With PBEsol, we obtain for KBaHgAs (No. 216) a cell volume of 494.5 Å³, a number of atoms in the cell of 16 and a volume per atom of 30.90 Å³.